Er3FeGe3 in Cmcm, orthorhombic / r²SCAN / nearest-neighbour Fe–Ge distance: 2.51 Å / Ge–Ge nearest-neighbor distance: 2.66 Å / nearest-neighbour Er–Ge distance: 2.90 Å
Mg4Cu2Ga3 in C2/m / r²SCAN / atomic volume: 17.4 Å³/atom
SrInGaSnO6 in R3, rhombohedral / GGA-PBEsol / electron effective mass m*: 0.22 mₑ
glassy Fe63Ta14Nb8P15 / r²SCAN (remark: a learned potential made the glass; this method failed its lab check) / lattice thermal conductivity κL at 300 K: 0.61 W/m·K
Ga2VMoO6 in C2/c, monoclinic / r2SCAN+U / elastic tensor component C11: 248 GPa / elastic tensor component C12: 187 GPa / elastic tensor component C13: 98.2 GPa / elastic tensor component C22: 263 GPa / elastic tensor component C23: 89.0 GPa / elastic tensor component C33: 178 GPa
BaBi2O6 in P-31m, trigonal, interstitial bismuth, assuming phase equilibrium with the bulk decomposition products / r2SCAN with HSE06 band edges (remark: further charges may be stable) / formation energy in the +3 charge state with the Fermi level at the valence band maximum: -4.30 eV / formation energy in the +2 charge state with the Fermi level at the valence band maximum: -2.10 eV
In0.6875Ga0.3125As/MgSe on InP(110) / HSE06+SOC (remark: this method failed a lab check: barrier for electrons) / CBO (MgSe − In0.6875Ga0.3125As): 1.104 eV
YAM (Y4Al2O9), yttrium vacancy defect, 4e site (0.41, 0.63, 0.06) / r2SCAN with HSE06 band edges / number of unpaired electrons in the +2 charge state: 1 / number of unpaired electrons in the +1 charge state: 0.00 / number of unpaired electrons in the 0 charge state: 1 / number of unpaired electrons in the -2 charge state: 1 / number of unpaired electrons in the -3 charge state: 0.00
Ge32Sb11Te57 glass / r2SCAN with HSE06's shift (remark: a learned potential made the glass; this method failed a lab check: Tauc gap, between like materials) / theoretical Tauc gap energy ET: 0.381 eV
Cd2MnI6 in P-31m, trigonal / r2SCAN+U+rVV10 / energy separation to the next valence band of the same spin: 0.00 eV
ScW2Mo3 in P4/mmm, tetragonal / r²SCAN / ε′(633 nm): -2.9 / ε2 at 633 nm: 31
Na2SrCeO4 in P2/m / r2SCAN+SOC / spin splitting ΔEVB: 0.00 meV / spin-splitting parameter α of the valence band: 0.00 eV Å / conduction band spin-splitting energy: 0.00 meV / spin-splitting coefficient α for conduction electrons: 0.00 eV Å
β-Si3N4, complex formed by a silicon vacancy defect and a carbon dopant on a silicon site / HSE06 (remark: the host may rearrange around C_Si–v_Si(-2); C_Si–v_Si can rearrange into a lower defect) / defect magnetic moment μ in the q = -2 state: 0 μB
ordered Mg0.25Zn0.75Zr in P4/mmm, tetragonal / r²SCAN / ε′(633 nm): 5.9 / ε2 at 633 nm: 27
Ag2HgGeTe3S in Cm, monoclinic, sulfur vacancy defect, growth conditions most conducive to defect formation / r2SCAN+rVV10 with HSE06 band edges (remark: further charges may be stable) / formation energy in the 0 charge state with the Fermi level at the valence band maximum: 1.13 eV
Lu3InS6 in Cmc21, orthorhombic / HSE06 / theoretical bandgap: 2.93 eV
Bi3Se4 (0001) [R-3m]/Sr3Ti2O7 (001) [I4/mmm] stack / r2SCAN+rVV10 (remark: this method failed a lab check: work of separation) / work of separation W_sep: 0.376 J m-2
MgZn10In in Pmmm, orthorhombic / r²SCAN / avg. Bader charge (Mg): 1.58 e / avg. Bader charge (Zn): -0.18 e / avg. Bader charge (In): 0.21 e
gamma′-GaSe in R-3m, rhombohedral, -3% (0001) biaxial strain / SOGGA / theoretical lowest direct bandgap: 1.527 eV; vs measured: unstrained GaSe (ε, P-6m2): smallest direct gap = 2.03 eV (single crystal, 300 K, from excitonic lineshape fit to absorption edge, E perpendicular to c, optical absorption)
Y3ScS6 in P21/m, monoclinic, conduction electrons / HSE06+SOC / (S²σ/τ)_max at T = 300 K: 4.6 ×10¹⁰ W/(m K² s) / (S²σ/τ)_max at T = 600 K: 10 ×10¹⁰ W/(m K² s) / (S²σ/τ)_max at T = 900 K: 15 ×10¹⁰ W/(m K² s)
CdTe0.125S0.875/Zn0.25Cd0.75S0.25Se0.75 heterojunction grown on InP(001) / HSE06+SOC / CBO (Zn0.25Cd0.75S0.25Se0.75 − CdTe0.125S0.875): 0.069 eV / VBO (CdTe0.125S0.875 − Zn0.25Cd0.75S0.25Se0.75): -0.035 eV / theoretical Eg(CdS0.875Te0.125): 1.626 eV / theoretical Eg(Zn0.25Cd0.75S0.25Se0.75): 1.660 eV
NbV2Si in Ama2, orthorhombic / r2SCAN+SOC / atomic volume: 14.1 Å³/atom
CdGe4Te5 in I4/mmm, on the lattice of CdSn4Te5 / GGA-PBEsol / lowest zone-centre optic mode frequency (negative when imaginary): -107.1 1/cm
ZnMn2(PO4)2·H2O in P21/c, monoclinic / r2SCAN+U shifted to the HSE06 gap / direct absorption onset at α = 1 μm⁻¹: 6.10 eV / theoretical onset–gap separation (E_onset − E_gap): 1.30 eV / direct absorption onset at α = 10 μm⁻¹: 7.35 eV / absorption coefficient at 589 nm from direct transitions: 0.00 per μm / theoretical maximum power conversion efficiency of a 0.5 μm thick solar cell from direct absorption: 0.0 %
In4GaP3As2 in Imm2, orthorhombic / HSE06 / ΔEf: -0.36 eV/atom
Tl2NbCl6 in I4/mmm / r2SCAN+rVV10 / energy above the convex hull: 0.0 meV atom⁻¹ / cohesive energy per atom: 3.64 eV/atom / D_calc: 4.99 g/cm³ / E_form (SOC): -1.443 eV/atom
ScInAl2O6 in P-3m1, at 4 GPa / rMS-RPBEl / theoretical bandgap: 3.28 eV
KNa2UBr6 in R3 / r2SCAN+U shifted to the HSE06 gap / refractive index in the long-wavelength limit: 1.73 / ion-clamped dielectric constant: 2.99 / refractive index at a wavelength of 589 nm: 1.77 / optical anisotropy Δn in the long-wavelength limit: 0.002 / Δn at 589 nm: 0.002 / reciprocal dispersive power: 20
Li2O2 in C2/m, monoclinic / r²SCAN / percentage change in lattice constant a for a volume change of 1%: 0.38 / percent change in lattice parameter b per 1% change in volume: 0.30 / % change in c per 1% change in cell volume: 0.30
Ta2Si3C4Ge in I-4m2, tetragonal, -4.5% (110) biaxial strain / GGA-PBEsol / lowest zone-centre optic mode frequency (negative when imaginary): 32.94 1/cm
Rb3B6O10Br in R3m, rhombohedral / HSE06 / theoretical bandgap: 6.56 eV
CuAu3In in Pmmn, orthorhombic / r²SCAN / copper 3d density of states at the Fermi energy per eV per copper atom: 0.12 / gold 5d density of states at the Fermi energy per eV per gold atom: 0.11 / indium 5s density of states at the Fermi energy per eV per indium atom: 0.13 / indium 5p density of states at the Fermi energy per eV per indium atom: 0.48